First-principles data

- Na₂SbF₆ (No. 136): r2SCAN Sb–F nearest-neighbor distance 2.04 Å, Na–F nearest-neighbor distance 2.26 Å
- Ir₃PdAl₄ intermetallic (No. 123): r2SCAN Ir–Al nearest-neighbor distance 2.60 Å, Pd–Al nearest-neighbor distance 2.60 Å